Computed values

According to DFT (PBEsol), Li2K2SeTe (P4mm) has a min. optical phonon freq. at Γ (imag. as negative) of 79.24 cm^-1, an average electronic part of the relative permittivity of 4.390, a long-wavelength refractive index n∞ averaged over polarisation directions of 2.095 and a birefringence (ne − no) of -0.068.
At the r2SCAN meta-GGA level, SrMg2InSn (I4mm) shows a wavelength of the reflectance dip of 450 nm and a dip reflectivity R_dip of 45 %.